Crystal	Symmetry	Case	Method	Remark	Result
ordered Mg0.5Zn0.5O	No. 166	oxygen interstitial (O_i)	r²SCAN with HSE06 band edges	further charges may be stable	no. of unpaired e⁻ (charge +1) 1; no. of unpaired e⁻ (charge 0) 0.00; no. of unpaired e⁻ (charge -2) 0.00
ZnPt3O6	No. 65	chlorine substituting for oxygen (ClO), site 4j at 0 0.15 0.5	r²SCAN with HSE06 band edges	further charges may be stable	no. of unpaired e⁻ (charge +1) 0.00; no. of unpaired e⁻ (charge 0) 1
ilmenite-type zinc metatitanate	No. 148	oxygen interstitial (O_i)	r²SCAN with HSE06 band edges	-	no. of unpaired e⁻ (charge +1) 1; no. of unpaired e⁻ (charge 0) 0.00; no. of unpaired e⁻ (charge -2) 0.00
Cu2AlBSe4	I-4	Cu on Al's site	r²SCAN with HSE06 band edges	-	no. of unpaired e⁻ (charge -1) 1; no. of unpaired e⁻ (charge -2) 0.00
alpha-gallium phosphate	-	nitrogen substituting for oxygen (NO), site 6c at 0.13 0.73 0.8	r²SCAN with HSE06 band edges	-	no. of unpaired e⁻ (charge +1) 2; no. of unpaired e⁻ (charge 0) 1; no. of unpaired e⁻ (charge -1) 0.00
CaTe3O8	No. 15	nitrogen substituting for oxygen (NO), site 8f at 0.1 0.09 0.41	r²SCAN with HSE06 band edges	-	no. of unpaired e⁻ (charge +3) 0.00; no. of unpaired e⁻ (charge +2) 1; no. of unpaired e⁻ (charge +1) 0.00; no. of unpaired e⁻ (charge 0) 1; no. of unpaired e⁻ (charge -1) 0.00
BaAgScSe3	No. 11	zirconium substituting for scandium (ZrSc)	r²SCAN+rVV10 with HSE06 band edges	-	no. of unpaired e⁻ (charge +1) 0.00; no. of unpaired e⁻ (charge 0) 1
zircon-type ZrSiO4	-	silicon vacancy (VSi)	r²SCAN with HSE06 band edges	-	no. of unpaired e⁻ (charge +2) 0.00; no. of unpaired e⁻ (charge +1) 1; no. of unpaired e⁻ (charge 0) 0.00; no. of unpaired e⁻ (charge -1) 1; no. of unpaired e⁻ (charge -2) 0.00; no. of unpaired e⁻ (charge -4) 0.00
orthorhombic barium orthosilicate	No. 62	oxygen interstitial (O_i)	r²SCAN with HSE06 band edges	further charges may be stable	no. of unpaired e⁻ (charge +1) 1; no. of unpaired e⁻ (charge 0) 0.00; no. of unpaired e⁻ (charge -2) 0.00
ordered Mg0.75Zn0.25O	No. 215	magnesium vacancy (VMg)	r²SCAN with HSE06 band edges	-	no. of unpaired e⁻ (charge -1) 1; no. of unpaired e⁻ (charge -2) 0.00
BaAl2Sb2O7	No. 155	silicon substituting for aluminum (SiAl)	r²SCAN with HSE06 band edges	-	no. of unpaired e⁻ (charge +1) 0.00; no. of unpaired e⁻ (charge 0) 1; no. of unpaired e⁻ (charge -1) 0.00
RbHfF5	No. 64	tantalum substituting for hafnium (TaHf)	r²SCAN with HSE06 band edges	-	no. of unpaired e⁻ (charge +1) 0.00; no. of unpaired e⁻ (charge 0) 1
tetragonal yttrium niobate	-	niobium vacancy (VNb)	r²SCAN with HSE06 band edges	-	no. of unpaired e⁻ (charge +2) 1; no. of unpaired e⁻ (charge +1) 2; no. of unpaired e⁻ (charge 0) 1; no. of unpaired e⁻ (charge -1) 2; no. of unpaired e⁻ (charge -2) 1
Ba2Mg3F10	No. 12	barium vacancy (VBa), site 4i at 0.11 0 0.72	r²SCAN with HSE06 band edges	further charges may be stable	no. of unpaired e⁻ (charge -1) 1; no. of unpaired e⁻ (charge -2) 0.00
Pb5ZrTi4O15	Cmm2	Ti vacancy, site 4e at 0 0.3 0.45	r²SCAN with HSE06 band edges	further charges may be stable	no. of unpaired e⁻ (charge +1) 1; no. of unpaired e⁻ (charge 0) 0.00; no. of unpaired e⁻ (charge -4) 0.00
β-tellurium trioxide	-	carbon substituting for oxygen (CO)	r²SCAN with HSE06 band edges	further charges may be stable	no. of unpaired e⁻ (charge +4) 0.00; no. of unpaired e⁻ (charge +3) 1; no. of unpaired e⁻ (charge +2) 0.00; no. of unpaired e⁻ (charge +1) 1; no. of unpaired e⁻ (charge 0) 0.00